{"formula": "WSb4", "sg": "C2/c", "xc": "DFT (r2SCAN)", "unit cell volume [Å³]": 539.4, "number of atoms in the cell": 20}
{"formula": "PaSr₃Na₂Se₆", "sg": "C2/m", "xc": "r2SCAN+rVV10", "unit cell volume [Å³]": 675.8, "number of atoms in the cell": 24}
{"formula": "cubic Rb₂GeF₆", "xc": "r2SCAN+rVV10", "unit cell volume [Å³]": 590.4, "number of formula units Z": 4}
{"formula": "PbSrP", "sg": "P6̄m2", "xc": "PET-OMat-S (machine-learned potential)", "unit cell volume (3 atoms) [Å³]": 89.47, "volume per atom [Å³]": 29.82}
{"formula": "B3 HfN", "xc": "revTPSS", "unit cell volume (8 atoms) [Å³]": 116.5}
{"formula": "Ba2Sb", "sg": "I4/mmm", "xc": "DFT (PBE)", "unit cell volume (Z = 2) [Å³]": 298.6}
{"formula": "orthorhombic perovskite GaLaO₃", "xc": "PBE+D3", "unit cell volume (20 atoms) [Å³]": 239.4, "volume per atom [Å³]": 11.97}
{"formula": "Mo₄Ba₃O₁₃", "sg": "I4/mmm", "xc": "DFT (r2SCAN)", "unit cell volume [Å³]": 537.2, "number of atoms in the cell": 40}
{"formula": "SnGe2Si3N8", "sg": "Pm", "xc": "MACE-MPA-0 (machine-learned potential)", "unit cell volume (14 atoms) [Å³]": 171.2}
{"formula": "SnZnN₂", "sg": "R3̄m", "xc": "optB88-vdW", "unit cell volume (hexagonal axes) [Å³]": 141.3, "number of atoms in the cell": 12}
{"formula": "Al₂Cu₄Y", "sg": "I4/mmm", "xc": "DFT (PBEsol)", "unit cell volume [Å³]": 204.4, "number of atoms in the cell": 14}
{"formula": "Zr6InSi", "sg": "P-6m2", "xc": "DFT (r2SCAN)", "unit cell volume (Z = 1) [Å³]": 169.6}